{"formula": "monoclinic Bi₃SbI₂Br₂", "sg": "Cm, monoclinic", "xc": "r²SCAN+rVV10", "magnetization M [μB/atom]": 0.0}
{"formula": "tetragonal Hf₄CN₃", "sg": "I4/mmm, tetragonal", "case": "wavelength: 800, thickness: 10", "xc": "PBEsol, from the optical spectrum", "Drude plasma frequency [eV]": 7.15}
{"formula": "rhombohedral ZrVC (zirconium vanadium carbide)", "sg": "R3m, rhombohedral", "xc": "revPBE", "theoretical bandgap energy [eV]": 0.0}
{"formula": "hexagonal Ti-Mo-Cu compound TiMoCu₂", "sg": "P6̄m2, hexagonal", "case": "lattice parameters set to TiTaCu₂ values", "xc": "DFT-PBE", "density of states within about 0.2 eV of the Fermi energy [states/eV per atom]": 1.128}